Computed values

At the r2SCAN meta-GGA level, Ag4AsPSe6 (#8) shows a unit cell volume (24 atoms) of 597.4 Å³. At the r2SCAN meta-GGA level, SrLa2Ir (R3m) shows a unit-cell volume (hexagonal axes, 12 atoms) of 478.8 Å³ and a volume per atom of 39.90 Å³. At the HSE06 hybrid DFT level, H8MgSrZn2 (#65) shows a unit cell volume of 268.1 Å³ and a number of atoms in the cell of 24. According to r2SCAN+U, Ba2FeO6Ru (#166) has a unit cell volume (hexagonal axes) of 817.8 Å³ and a number of formula units Z of 6. According to r2SCAN+rVV10, La2Sb4Zn (#115) has a unit cell volume (Z = 1) of 199.0 Å³. At the r2SCAN+U level, CuF7FeRb (#14) shows a unit cell volume of 1108 Å³ and a number of atoms in the cell of 80. At the MACE-MPA-0 (machine-learned potential) level, P4Sr3 (#43) shows a unit cell volume (Z = 8) of 1463 Å³ and a volume per atom of 26.12 Å³. According to DFT (PBE), IrSbTh (#216) has a unit cell volume of 308.5 Å³, a number of formula units Z of 4 and a volume per atom of 25.71 Å³. According to r2SCAN meta-GGA, NaAlC4 (P42/nnm) has a unit-cell volume (12 atoms) of 207.5 Å³. According to r2SCAN meta-GGA, AlFeLiNb (#216) has a cell volume V of 217.0 Å³, a number of atoms in the cell of 16 and a volume per atom of 13.56 Å³. According to DFT (PBE), Ag9InSb2 (P-6m2) has a conventional cell volume (12 atoms) of 242.2 Å³ and a volume per atom of 20.18 Å³. According to PET-OMAD-S (machine-learned potential), In3Ga2AlP6 (C222) has a unit-cell volume of 544.9 Å³ and a number of formula units Z of 2. According to r2SCAN+rVV10, Pb3EuSe4 (Cmmm) has a volume of the unit cell (16 atoms) of 463.5 Å³ and a volume per atom of 28.97 Å³. At the r2SCAN meta-GGA level, ordered Hf0.5Ti0.5WSi (#38) shows a volume of the conventional unit cell (12 atoms) of 188.5 Å³. At the r2SCANh level, Be15MgS8Se8 (#42) shows a volume of the unit cell of 2072 Å³ and a number of formula units Z of 4. According to PET-OMat-S (machine-learned potential), S2Se2SiSn (#5) has a unit cell volume of 349.1 Å³ and a number of formula units Z of 2. According to HSE06+D3, He (Fm-3m) (remark: doubtful: two programs disagree under rVV10) has a unit-cell volume of 51.21 Å³, a number of atoms in the cell of 4 and a volume per atom of 12.80 Å³. According to r2SCAN meta-GGA, AlCl6Cs2Cu (#225) has a unit cell volume (Z = 4) of 992.9 Å³ and a volume per atom of 24.82 Å³. At the r2SCAN+rVV10 level, MgOsSnZr (#216) shows a unit cell volume (Z = 4) of 283.4 Å³ and a volume per atom of 17.71 Å³. According to DFT (PBEsol), CuS2Sc (#115) has a unit-cell volume of 81.28 Å³ and a number of formula units Z of 1. According to DFT (PBEsol), Al4Ba2Ga3InSr2 (#107) has a unit-cell volume of 634.9 Å³ and a number of formula units Z of 2. At the DFT (PBE) level, AlGaP2 (#8) shows a unit-cell volume of 501.2 Å³ and a number of formula units Z of 6. According to r2SCAN meta-GGA, Li3CuMgBeAl4Se2S8 (P1) has a conventional cell volume (80 atoms) of 1586 Å³. According to r2SCAN meta-GGA, IrO6Sc2 (#136) has a volume of the conventional unit cell (Z = 2) of 210.1 Å³. According to PET-OMat-S (machine-learned potential), AlFe2Hf (#225) has a cell volume V of 216.6 Å³ and a number of atoms in the cell of 16. At the DFT (PBEsol) level, In2N4ScY (#8) shows a unit cell volume of 202.2 Å³, a number of formula units Z of 2 and a volume per atom of 12.63 Å³. According to PET-OMat-S (machine-learned potential), FePbTeO6 (P312) (remark: doubtful: it relaxed to a cell whose proportions differ from the given one's by over 8%) has a unit-cell volume (9 atoms) of 122.1 Å³ and a volume per atom of 13.56 Å³. At the vdW-DF2 level, AsIn3P2 (#186) shows a unit cell volume (Z = 2) of 361.0 Å³. At the r2SCAN meta-GGA level, Mg6Ti2NbPb3 (C2/m) shows a cell volume (24 atoms) of 491.3 Å³. At the r2SCAN-L level, Al4NbTi3 (#6) shows a unit cell volume (8 atoms) of 128.9 Å³. At the MACE-MPA-0 (machine-learned potential) level, Cd7S5Se2 (#12) shows a cell volume V (28 atoms) of 607.5 Å³. At the SCAN level, rock-salt NSc (#225) shows a unit-cell volume of 90.76 Å³ and a number of formula units Z of 4.